{"formula": "LiBeAs", "sg": "P4/nmm", "xc": "rev-vdW-DF2", "unit cell volume [Å³]": 85.98, "number of atoms in the cell": 6}
{"formula": "O5Pb3Se", "sg": "Cmc21", "xc": "DFT-PBE", "unit cell volume [Å³]": 800.6, "number of formula units Z": 4, "volume per atom [Å³]": 22.24}
{"formula": "Cu4Sn2Se3STe2", "sg": "P1", "xc": "DFT (LDA)", "unit cell volume [Å³]": 279.4, "number of formula units Z": 1, "volume per atom [Å³]": 23.28}
{"formula": "LiPoO2Br", "sg": "P21/m", "xc": "DFT-HSE06", "unit cell volume (Z = 2) [Å³]": 187.7}
{"formula": "Cu5FeSc6", "sg": "Immm", "xc": "DFT-r2SCAN", "unit cell volume (24 atoms) [Å³]": 402.7}
{"formula": "AuSTa5", "sg": "F-43m", "xc": "DFT-r2SCAN", "unit cell volume [Å³]": 1977, "number of formula units Z": 16}
{"formula": "Mo2STe5W", "sg": "Cm", "xc": "rev-vdW-DF2", "unit cell volume [Å³]": 441.2, "number of formula units Z": 2}
{"formula": "Ga2O3", "sg": "Pbcn", "xc": "DFT-r2SCAN", "unit cell volume (Z = 4) [Å³]": 187.6}
{"formula": "Ba2SrSeO6", "sg": "Fm-3m", "xc": "DFT-r2SCAN", "unit cell volume (40 atoms) [Å³]": 588.4, "volume per atom [Å³]": 14.71}
{"formula": "CdI2-type FeBr2", "sg": "P-3m1", "xc": "rev-vdW-DF2", "unit cell volume (Z = 1) [Å³]": 72.64}
{"formula": "BiCsF4", "sg": "R-3m", "xc": "rev-vdW-DF2", "unit cell volume (hexagonal axes, Z = 3) [Å³]": 368.0}
{"formula": "Al6TiV", "sg": "P4/mmm", "xc": "DFT-PBEsol", "unit cell volume [Å³]": 119.8, "number of atoms in the cell": 8}